Computed values

Crystal & Space group & Theory & Remark & Result \\
\hline
SnSiC2 & No. 156 & PBEsol & - & unit cell volume 104.5 Å³; number of formula units Z 2 \\
La2FeAlO6 & No. 123 & PBEsol & - & unit cell volume 108.4 Å³; number of formula units Z 1; volume per atom 10.84 Å³ \\
Mn7Sn & No. 139 & r2SCAN & not the ground state; doubtful & unit cell volume 246.3 Å³; number of atoms in the cell 16 \\
ScMn2Ir3Si3 & No. 62 & r2SCAN & - & unit cell volume (Z = 4) 531.0 Å³ \\